DFT results

Sc3Ni in No. 71 by HSE12s => volume of the conventional unit cell (8 atoms) 163.6 Å³, volume per atom 20.45 Å³
Sc5In2N7 in C2/m by PET-OMAD-S (machine-learned potential) => volume of the conventional unit cell (28 atoms) 323.4 Å³
In3Ga3AlSb7 in No. 160 by PET-MAD-S 1.6+D3(BJ) (machine-learned potential) => volume of the conventional unit cell (hexagonal axes, Z = 3) 1305 Å³
SrTlClBr2 in P21/m by r²SCAN => volume of the conventional unit cell 350.1 Å³, number of formula units Z 2